Within PBEsol+DMFT at 600 K with a fixed double counting, CoFeSeS3 [Pm] (double counting: fixed, kelvin: 600) is found to have a magnetic ions' share of the states at the poorer edge of the gap by DMFT, taken as 0 if there is no gap or a wide band sets it of 0.0 % and an electronic heat capacity coefficient by DMFT of 24.0 mJ/(mol K²).
YMnBr [P-3m1] (double counting: following, kelvin: 600) was studied in PBEsol+DMFT at 600 K, where its magnetic ions' share of the states at the poorer edge of the gap by DMFT, taken as 0 if there is no gap or a wide band sets it equals 0.0 % and its electronic heat capacity coefficient by DMFT equals 4.8 mJ/(mol K²).
TlTcO3 [Fd-3m] (double counting: following, kelvin: 600) was studied in PBEsol+DMFT at 600 K, where its magnetic ions' share of the states at the poorer edge of the gap by DMFT, taken as 0 if there is no gap or a wide band sets it equals 0.0 % and its electronic heat capacity coefficient by DMFT equals 32.0 mJ/(mol K²).
Within PBEsol+DMFT at 600 K, TiSeI [P2_1/m] (double counting: following, kelvin: 600) is found to have a magnetic ions' share of the states at the poorer edge of the gap by DMFT, taken as 0 if there is no gap or a wide band sets it of 0.0 % and an electronic heat capacity coefficient by DMFT of 8.4 mJ/(mol K²).
Within PBEsol+DMFT at 600 K, barium rhodate (BaRhO3) [P6_3/mmc] (double counting: following, kelvin: 600) is found to have a magnetic ions' share of the states at the poorer edge of the gap by DMFT, taken as 0 if there is no gap or a wide band sets it of 0.0 % and an electronic heat capacity coefficient by DMFT of 9.5 mJ/(mol K²).
lanthanum titanium trioxide (LaTiO3) [Imma] (double counting: following, kelvin: 600) was studied in PBEsol+DMFT at 600 K, where its magnetic ions' share of the states at the poorer edge of the gap by DMFT, taken as 0 if there is no gap or a wide band sets it equals 0.0 % and its electronic heat capacity coefficient by DMFT equals 15.0 mJ/(mol K²).
NaCo4Se4 [Pmm2] (double counting: fixed, kelvin: 600) was studied in PBEsol+DMFT at 600 K with a fixed double counting, where its magnetic ions' share of the states at the poorer edge of the gap by DMFT, taken as 0 if there is no gap or a wide band sets it equals 0.0 % and its electronic heat capacity coefficient by DMFT equals 97.2 mJ/(mol K²).
Within PBEsol+DMFT at 600 K, LaPdO3 [R-3] (double counting: following, kelvin: 600) is found to have a magnetic ions' share of the states at the poorer edge of the gap by DMFT, taken as 0 if there is no gap or a wide band sets it of 0.0 % and an electronic heat capacity coefficient by DMFT of 23.5 mJ/(mol K²).
KY2Ti2O5S2 [P4/mmm] was studied in PBEsol+DMFT at 600 K, where its magnetic ions' share of the states at the poorer edge of the gap by DMFT, taken as 0 if there is no gap or a wide band sets it equals 0.0 % and its electronic heat capacity coefficient by DMFT equals 30 mJ/(mol K²).
Within PBEsol+DMFT at 600 K, dicalcium ruthenate (Ca2RuO4) [Cmce] is found to have a magnetic ions' share of the states at the poorer edge of the gap by DMFT, taken as 0 if there is no gap or a wide band sets it of 0.0 % and an electronic heat capacity coefficient by DMFT of 46.9 mJ/(mol K²).
Within PBEsol+DMFT at 600 K, perovskite CaRhO3 [Pnma] (double counting: following, kelvin: 600) is found to have a magnetic ions' share of the states at the poorer edge of the gap by DMFT, taken as 0 if there is no gap or a wide band sets it of 0.0 % and an electronic heat capacity coefficient by DMFT of 28.5 mJ/(mol K²).
CoFeSe4 [P2/m] (double counting: fixed, kelvin: 600) was studied in PBEsol+DMFT at 600 K with a fixed double counting, where its magnetic ions' share of the states at the poorer edge of the gap by DMFT, taken as 0 if there is no gap or a wide band sets it equals 0.0 % and its electronic heat capacity coefficient by DMFT equals 19.2 mJ/(mol K²).